r2SCAN meta-GGA gives ZnLa6Si2 (Immm) (remark: metallic, and in good metals electrons carry most of the heat) a bulk over shear modulus of 1.72, a longitudinal sound speed of 3.38 km/s, a transverse sound speed of 1.93 km/s, a mean sound speed of 2.15 km/s, a Debye temperature of 205 K and a minimum lattice thermal conductivity of 0.41 W/(m K). r²SCAN+rVV10 gives amorphous Si65B27Al8 oxide (remark: a learned potential made the glass) a density of 2.104 g/cm³, a Young's modulus of 50.8 GPa, a mean coordination of the cations of 3.73, a mean bond length of 1.573 Å and a formation energy of -2.86 eV/atom. MS-B86bl predicts that Y3Ag3Si2Ge (P-62m) has a density of states within about 0.4 eV of the Fermi level of 0.185 states/eV per atom. r²SCAN+U and HSE06 predicts that Fe2CuAgO4 (P-6m2) has an electronic permittivity of 6.15, an ionic permittivity of 7.38, a refractive index of 2.48, a birefringence of 0.165, a reflectance below the gap of 0.181 and an electronic polarisability of 14.4 Å³ per formula unit. r2SCAN meta-GGA predicts that ZnAuCa4 (P4/mmm) has an elastic constant (C11) of 56.4 GPa, an elastic constant (C12) of 19.3 GPa, an elastic constant (C13) of 19.0 GPa, an elastic constant (C33) of 42.0 GPa, an elastic constant (C44) of 15.8 GPa and an elastic constant (C66) of 17.2 GPa. PBEsol+DMFT gives Cr2OTeBr2 (Pmmn) (at 1 GPa) a largest lasting moment of a d shell in the paramagnet of 4.093 μB and a largest instantaneous moment of a d shell of 4.198 μB. HSE06 hybrid DFT gives a (0001) slab of Bi2Ba3Te2S4 (R-3m) (terminated by Te over Bi, from the bulk band edges) a surface electron affinity of 4.51 eV. HSE06 hybrid DFT gives the (010) surface of V4Rh (C2/m) (4.1 Å film) a density of states within about 0.2 eV of the Fermi level of 0.593 states/eV per atom. HSE06 hybrid DFT gives SnNi2Ge (Pbcm) a calculated band gap of 0.00 eV. r²SCAN with HSE06 band edges gives substitutional N on the Ge site (N_{Ge}) in MgSrGe (Pnma) a zero phonon line (electron capture at charge +1) of 0.23 eV, a relaxation energy (electron capture at charge +1) of 0.23 eV, a mean phonon energy (electron capture at charge +1) of 22 meV, a lower bound on the Huang Rhys factor (electron capture at charge +1) of 10.3 and a classical barrier to nonradiative capture (electron capture at charge +1) of 0.00 eV. r2SCAN meta-GGA gives BaSb2B4O12 (C2/c) an electrons per atom (filled shells, B 2p) of 1.1, a band centre from the valence band top (filled shells, B 2p) of -4.55 eV, an electrons per atom (filled shells, O 2p) of 5.0 and a band centre from the valence band top (filled shells, O 2p) of -2.63 eV. r²SCAN+rVV10 predicts that a (111) slab of cubic antiperovskite AlLa3N (terminated by N over La3Al) has a work function of 3.32 eV. r2SCAN meta-GGA gives Mg2HfIn3 (Cmmm) a bulk modulus of 70 GPa. HSE06 + spin-orbit coupling predicts that ZrPdGe (Pnma) has a undoped Seebeck coefficient (a, 300 K) of 20 μV/K, a undoped Seebeck coefficient (a, 600 K) of 32 μV/K, a undoped Seebeck coefficient (a, 900 K) of 32 μV/K, a undoped Seebeck coefficient (b, 300 K) of -29 μV/K, a undoped Seebeck coefficient (b, 600 K) of -38 μV/K and a undoped Seebeck coefficient (b, 900 K) of -35 μV/K. r2SCAN meta-GGA gives a random alloy of Au0.254Pt0.746 (Fm-3m) a mixing energy of 45.7 meV/atom, an interaction parameter of 0.241 eV per shared site, a density of 20.54 g/cm³ and a volume above Vegard's law of -0.2 %. r2SCAN meta-GGA predicts that YRbS4 (P4/nbm) has a shear modulus of 26.2 GPa, a Young's modulus of 65.8 GPa, a Poisson ratio of 0.26, a density of 3.44 g/cm³, a hydrostatic bulk modulus of 43.5 GPa and a universal anisotropy index of 1.6. r²SCAN+rVV10 predicts that a neutral Ta-on-Co antisite (next to 8 Co, 1 Nb and 3 Ta) in Ta3NbCo12 (P-6m2) (48-atom cell, from the pure elements) (remark: doubtful: the cells may be in different spin or electronic states, so their differences needn't come from the stated change) has a formation energy of 1.18 eV. r2SCAN meta-GGA gives V3Co (Pm-3n) a bulk modulus of 229 GPa. r²SCAN+U predicts that TiLaSiO5 (C2/c) has a quadrupole coupling size (Ti) of 28.3 MHz, a highest NQR line (Ti) of 6.05 MHz, a field gradient Vzz (Si) of 1.01 ×10²¹ V/m² and a field gradient's asymmetry (Si) of 0.10. r²SCAN+U gives WLiNaCl6 (P-31c) an electron density of states mass of 4.7 m_e, an effective density of conduction states at 300 K of 2.6e+20 per cm³, a distance to the next conduction band of its spin of 0.00 eV, a hole mass of 9.2 m_e, a hole density of states mass of 14 m_e and an effective density of valence states at 300 K of 1.4e+21 per cm³. HSE06 hybrid DFT gives niobium digermanide (Fddd) an elastic Debye temperature of 468.1 K. r2SCAN meta-GGA predicts that La2AlRhO6 (P21/c) has a volume of 11.7 Å³/atom. r2SCAN meta-GGA predicts that Al2Ni3Mg2 (I4/mmm) has a shear modulus of 59 GPa and a Young's modulus of 148 GPa. r²SCAN+U predicts that Pt3NiO6 (Cmmm) has a mean electron effective mass of 1.10 m_e. r2SCAN meta-GGA gives the 99Ru Mössbauer spectrum of ScRuPdZn (Pmmm) an isomer shift against Ru metal (Ru) of -0.43 mm/s, a quadrupole coupling (Ru) of 0.46 mm/s, a field gradient Vzz (Ru) of 5.91 ×10²¹ V/m² and a field gradient's asymmetry (Ru) of 0.91. HSE06 hybrid DFT predicts that SrTiNiAs2 (I-4m2) has a calculated band gap of 0.48 eV. r²SCAN+rVV10 with HSE06 band edges gives interstitial H in Rb2(OH)Br (P21/m) a transition level above valence band (+1/0) of 3.49 eV and a transition level below conduction band (+1/0) of 1.56 eV. DFT (PBEsol) predicts that TiCoGe (P-62m) (at 2.5 GPa) has a volume of 13.1 Å³/atom. r2SCAN meta-GGA predicts that Ba2Ga7Al (P-4m2) has a nearest neighbours (Ga–Ga) of 2.61 Å, a nearest neighbours (Ga–Al) of 2.68 Å and a nearest neighbours (Ba–Ga) of 3.46 Å. r²SCAN+rVV10 gives La3Te2S2 (C2/m) a width of hyperbolic range of 0.02 eV and a mean interband ε2 from 800 to 2500 nm of 3.3. r²SCAN+rVV10 gives RbLaCdTe3 (Cmcm) a mean electron effective mass of 0.61 m_e. r²SCAN shifted to the HSE06 gap gives PuNaO4 (P2_1/c) a refractive index at 589 nm (at 49° from c) of 2.09, a refractive index at 589 nm (along b) of 2.23 and a refractive index at 589 nm (at 30° from a) of 2.27.